First-principles data

According to HSE06 hybrid DFT, NiTi2F9 in P-3m1 (remark: another spin order may be lower) has a net magnetisation of 3.0 μB per formula unit.
At the DFT-LDA level, Mg2VO4 in Fd-3m (remark: other calculations of this phase find no net moment) shows a net magnetisation of 1.00 μB per formula unit.
At the r²SCAN+rVV10 level, CeOI in P4/nmm shows a net magnetisation of 1.00 μB per formula unit.
According to r²SCAN+rVV10, TlSbP2Se6 in P2_1 has a net magnetisation of 0.00 μB per formula unit.
According to r2SCAN meta-GGA, AlAuPtHf2N in P3m1 has a net magnetisation of 0.00 μB per formula unit.
At the r²SCAN+U+rVV10 level, TlSrFe2Cl8 in C2/m shows a net magnetisation of 9.0 μB per formula unit.
According to r²SCAN+rVV10, AlNaSeS in Cc has a net magnetisation of 0.00 μB per formula unit.
According to r2SCAN meta-GGA, GaGdO2 in P2_1 (remark: the magnetic order is undecided) has a net magnetisation of 0.00 μB per formula unit.